CaAu6Zn2 (space group P6/mmm, #191) by r2SCAN -> unscreened plasma energy of free electrons 6.38 eV, least unscreened plasma energy over polarisations 5.84 eV, lowest plasmon 8.67 eV, plasmonic quality −ε1/ε2 at 633 nm 0.65, sunlight absorbed by an opaque piece 29 %, daylight through a 10 nm film 32 %
Ca2Au3Bi (space group Pmm2, #25) by r2SCAN -> unscreened plasma energy of free electrons 4.98 eV, least unscreened plasma energy over polarisations 4.37 eV, lowest plasmon 2.10 eV, width of clear window above plasmon 0.00 eV, plasmonic quality −ε1/ε2 at 633 nm 0.15, sunlight absorbed by an opaque piece 43 %